Simulation summary

[r2SCAN+rVV10] monoclinic Ti2IrTe6 [C2/m, monoclinic]: wavelength (dip in reflectance) = 540 nm, reflectance (dip in reflectance) = 38 %
[DFT (r2SCAN)] tetragonal La4IrAg3 [P4/mmm, tetragonal]: wavelength (dip in reflectance) = 630 nm, reflectance (dip in reflectance) = 43 %
[DFT (r2SCAN)] cubic neodymium hexaboride (NdB6) [Pm-3m, cubic]: wavelength (dip in reflectance) = 600 nm, reflectance (dip in reflectance) = 4 %
[DFT (r2SCAN)] tetragonal tin monophosphide (SnP) [I4mm, tetragonal]: wavelength (dip in reflectance) = 700 nm, reflectance (dip in reflectance) = 32 %
[DFT (r2SCAN)] hexagonal La2PdP2 [P63/mmc, hexagonal]: wavelength (dip in reflectance) = 420 nm, reflectance (dip in reflectance) = 32 %
[DFT (r2SCAN)] monoclinic TiPd4Al [C2/m, monoclinic]: wavelength (dip in reflectance) = 550 nm, reflectance (dip in reflectance) = 51 %
[DFT (r2SCAN)] orthorhombic HfTiIr2 [Cmcm, orthorhombic]: wavelength (dip in reflectance) = 390 nm, reflectance (dip in reflectance) = 47 %
[r2SCAN+rVV10] monoclinic CsTl2ZrBr8 [P2/m, monoclinic]: wavelength (dip in reflectance) = 680 nm, reflectance (dip in reflectance) = 10 %
[DFT (r2SCAN)] tetragonal HfPd4Zn2Ga [P4/mmm, tetragonal]: wavelength (dip in reflectance) = 580 nm, reflectance (dip in reflectance) = 39 %
[DFT (r2SCAN)] CaNiRh2C [P4/mmm]: wavelength (dip in reflectance) = 390 nm, reflectance (dip in reflectance) = 43 %
[DFT (r2SCAN)] tetragonal TiVIr2 [P4/mmm, tetragonal]: wavelength (dip in reflectance) = 740 nm, reflectance (dip in reflectance) = 52 %
[r2SCAN+rVV10] LaBiSe [P4/nmm]: wavelength (dip in reflectance) = 490 nm, reflectance (dip in reflectance) = 31 %